First-principles data

With PBE, we obtain for BN in F-43m (+3% biaxial strain in the (110) plane, other dimensions held) a me* of 0.39 mₑ.
With r2SCAN, we obtain for cubic ZnAgMgLi in F4̄3m, cubic a room-temperature resistivity of 5.9 μΩ cm.